According to DFT (r2SCAN), SrMg2Au2 (P4/mmm) has a volume of the conventional unit cell of 118.6 Å³, a number of atoms in the cell of 5 and a volume per atom of 23.72 Å³.
At the PET-OMat-S (machine-learned potential) level, Sr2ZnCd3Sn2Si2 (C2, #5) shows a volume of the conventional unit cell of 504.8 Å³, a number of atoms in the cell of 20 and a volume per atom of 25.24 Å³.
At the DFT (r2SCAN) level, Bi2InS4Cl (C2/m) shows a volume of the conventional unit cell (Z = 2) of 387.3 Å³.
According to HSEsol, CrTaAs2 (P-3m1) has a volume of the conventional unit cell (Z = 1) of 67.72 Å³.
At the r²SCAN+SOC level, CsAlF4 (P4/mmm) shows a volume of the conventional unit cell (6 atoms) of 89.88 Å³.
According to DFT (r2SCAN), CsRbGe2F6 (Pm, #6) has a volume of the conventional unit cell (10 atoms) of 212.6 Å³.
At the r²SCAN+rVV10 level, Al2TeS5 (Pmc2_1, #26) shows a volume of the conventional unit cell of 364.3 Å³, a number of formula units Z of 2 and a volume per atom of 22.77 Å³.
According to DFT-PBE, TaNbN (P4/nmm, #129) has a volume of the conventional unit cell (6 atoms) of 79.35 Å³.
At the hybrid DFT (HSE06) level, RbCsMgBrCl3 (I4mm) shows a volume of the conventional unit cell (14 atoms) of 448.9 Å³ and a volume per atom of 32.06 Å³.
According to PET-MAD-S 1.6 (machine-learned potential), Mg2Zn2Se3Te (Cm, #8) has a volume of the conventional unit cell of 416.5 Å³ and a number of formula units Z of 2.
At the r²SCAN+U level, Na5Fe3O8 (P4_32_12, #96) shows a volume of the conventional unit cell (64 atoms) of 693.1 Å³ and a volume per atom of 10.83 Å³.
At the r²SCANh level, BaMn2SbP (I4mm, #107) shows a volume of the conventional unit cell of 251.6 Å³ and a number of formula units Z of 2.
At the DFT (r2SCAN) level, AlBN2 (Cm) shows a volume of the conventional unit cell (Z = 4) of 138.5 Å³.
At the PBE+U level, GdPt3B (P6/mmm) shows a volume of the conventional unit cell (Z = 2) of 162.7 Å³.
At the DFT (r2SCAN) level, ZnAl2TiO6 (R3, #146) shows a volume of the conventional unit cell (hexagonal axes, 30 atoms) of 278.9 Å³.
According to DFT-PBEsol, Au4GeBi2S (I4/mmm, #139) has a volume of the conventional unit cell (16 atoms) of 334.7 Å³.
According to DFT (r2SCAN), B2AsN (P-4m2) has a volume of the conventional unit cell (12 atoms) of 113.5 Å³.
According to DFT (r2SCAN), CsNaLiSb (R3m, #160) has a volume of the conventional unit cell (hexagonal axes) of 463.8 Å³, a number of atoms in the cell of 12 and a volume per atom of 38.65 Å³.
According to DFT (r2SCAN), AgAsF6 (R-3m) has a volume of the conventional unit cell (hexagonal axes) of 321.6 Å³ and a number of atoms in the cell of 24.
At the DFT (r2SCAN) level, BeHg6Te7 (R3) shows a volume of the conventional unit cell (hexagonal axes) of 1398 Å³, a number of atoms in the cell of 42 and a volume per atom of 33.28 Å³.
At the DFT (r2SCAN) level, NbCoNi (Imma) shows a volume of the conventional unit cell of 154.4 Å³ and a number of formula units Z of 4.
At the PET-OMat-S+D3(BJ) (machine-learned potential) level, Bi2Se3 (R-3c, #167) shows a volume of the conventional unit cell (hexagonal axes, 30 atoms) of 923.4 Å³.
According to DFT (r2SCAN), Ba3B19O7 (P2_1, #4) has a volume of the conventional unit cell (Z = 4) of 1162 Å³.
According to DFT-PBEsol, InGa2N3 (P3m1, #156) has a volume of the conventional unit cell of 152.1 Å³ and a number of atoms in the cell of 12.